First-principles data

| formula | functional | work of separation [J/m²] | work of adhesion (at most twice the metal's surface energy) [J/m²] | contact angle [degrees] | spacing [Å] |
|---|---|---|---|---|---|
| In(101)/Mo$_{2}$B(101) interface | r²SCAN+rVV10 | 2.86 | 1.03 | 0 | 1.95 |